compound, symmetry, system, theory, remark, result
Cmcm Gd3NbO7(010) on Fm-3m MgS(100), -, -, r²SCAN+rVV10 with HSE06 band edges, 4f levels left out, valence offset (film less substrate) -0.165 eV; conduction offset (film less substrate) 0.260 eV
Sr3CaO4, Cmmm, -, MACE-MPA-0 (machine-learned potential), -, lowest optical phonon at the zone centre (negative if imaginary) 103.7 cm⁻¹
tungsten ditelluride (WTe2), "P-6m2, no. 187", -, r²SCAN and r²SCAN+rVV10, signs depend on the cell's orientation, Pockels coefficient (r22) -0.12 pm/V
Cu2CoSnS4, I-42m, -, hybrid DFT (HSE06), not the ground state, calculated band gap 1.36 eV
AlNbPt2, P4/mmm, -, DFT (LDA), -, lowest optical phonon at the zone centre (negative if imaginary) 87.88 cm⁻¹
W65Al6Si29 glass, -, -, DFT (r2SCAN), a learned potential made the glass; some cells are partly ordered; this method failed its lab check, total thermal conductivity at 300 K 4.43 W/(m K); electronic thermal conductivity at 300 K 3.96 W/(m K); vibrational thermal conductivity at 300 K 0.48 W/(m K)
CaAuZn2Ga, Imm2, -, DFT (r2SCAN), -, states at the Fermi level per eV per atom of its element (Ca 3d) 0.51; states at the Fermi level per eV per atom of its element (Au 5d) 0.091; states at the Fermi level per eV per atom of its element (Zn 3d) 0.011; states at the Fermi level per eV per atom of its element (Ga 4s) 0.049; states at the Fermi level per eV per atom of its element (Ga 4p) 0.68
Re3B in contact with 6H-SiC (000-1), -, -, DFT (r2SCAN), -, interface energy 2.69 J/m²
AuSmBaTe3, "Cmcm, no. 63", -, r²SCAN+rVV10, 4f levels left out, calculated band gap 0.80 eV
W13Ta3, "Amm2, no. 38", -, DFT (r2SCAN), -, plasma frequency 6.00 eV; rms Fermi velocity 8.15 ×10⁵ m/s; resistivity times mean free path 12.8 ×10⁻¹⁶ Ω m²; lowest plasma frequency 5.95 eV; highest plasma frequency 6.04 eV; resistivity times mean free path along best axis 12.6 ×10⁻¹⁶ Ω m²
YMg (110) deposited on AlInN2 (100) [wurtzite (11-20)], -, -, r²SCAN+rVV10, this method failed a lab check: work of separation, work of separation 2.64 J/m²
C8H8Cl4N4Zn, "Cmcm, no. 63", -, r²SCAN+rVV10, -, energy above hull 122 meV/atom; cohesive energy 4.65 eV/atom; density 2.06 g/cm³
ReMoTiS6, "Cm, no. 8", -, r²SCAN+D3(BJ), -, shortest distance from Ti to its first shell of neighbours 2.387 Å; longest distance from Ti to its first shell of neighbours 2.448 Å
Cu2CeCs2Se4, "C2/m, no. 12", -, DFT (r2SCAN), -, r2SCAN gap without the coupling 0.27 eV
MgSb2O6 (001) contacted by NiTe2 (0001), -, -, r²SCAN+rVV10 with HSE06 band edges, this method failed a lab check: a barrier's change between two metals on one substrate, electron barrier 0.987 eV; hole barrier 2.29 eV
K2TlSeS, P21/m, -, r²SCAN+rVV10, -, daylight through a 10 nm film 87 %; width of hyperbolic range 1.72 eV; mean interband ε2 from 800 to 2500 nm 0.02
C13H14Cl2N2O2RuS, P-1, -, hybrid DFT (HSE06), -, calculated band gap 3.31 eV
Sc2CoAl, P4/mmm, on the lattice of Sc2CoIn, hybrid DFT (HSE06), -, density of states within about 0.2 eV of the Fermi level 0.346 states/eV per atom; spin polarisation near the Fermi level -7.75 %; largest spin moment on one atom 1.718 μB
HZO (HfZrO4), "P21, no. 4", "(001)-oriented surface, O-terminated, with O and Hf beneath and, on the other side, O-terminated, with O and Zr beneath", DFT (r2SCAN), -, mean surface energy 1.63 J/m²; filled surface states above valence top 0.39 eV; empty surface states below conduction bottom 0.35 eV; mean tensile surface stress averaged over directions 1.8 N/m
NaTa3O8, Ibam, "F on O's site, site 8j at 0.01 0.83 0, in the growth that favours it most", r²SCAN with HSE06 band edges, further charges may be stable, formation energy with Fermi level in mid gap -1.31 eV
Au3Ag2, "P4/m, no. 83", -, DFT (r2SCAN), -, volume 17.4 Å³/atom
Sc2InC, P63/mmc, -, DFT (r2SCAN), -, unscreened plasma energy of free electrons 4.08 eV; least unscreened plasma energy over polarisations 0.66 eV; lowest plasmon 12.45 eV; sunlight absorbed by an opaque piece 48 %; daylight through a 10 nm film 38 %; width of hyperbolic range 0.33 eV
MoCu5, Cmmm, on the lattice of MoNi5, EAM (force field), -, lowest optical phonon at the zone centre (negative if imaginary) 163.4 cm⁻¹
Ga2TeS2, I41md, interstitial S, r²SCAN+rVV10 with HSE06 band edges, -, transition level above valence band (+1/0) 0.40 eV; transition level below conduction band (+1/0) 2.62 eV; transition level above valence band (0/-2) 2.48 eV; transition level below conduction band (0/-2) 0.54 eV